crystal; symmetry; functional; result
Ba₅LaO₆; C2/m; r2SCAN; "mean vibrational frequency 173 cm^-1; TD derived from the average phonon frequency 333 K; largest gap in the vibrational density of states (VDOS) 12 cm^-1; energy of zero-point lattice vibrations 32.3 meV/atom; constant-volume specific heat (Cv, 298 K) 0.303 J g⁻¹ K⁻¹"
Sr(OH)Br·4H₂O; P1̄; r2SCAN+rVV10 shifted to the HSE06 gap; "long-wavelength refractive index 1.59; ion-clamped dielectric constant 2.54; refractive index at a wavelength of 589 nm 1.61; Δn(λ → ∞) 0.017; optical anisotropy Δn (589 nm) 0.019; Abbe number (νd) 50"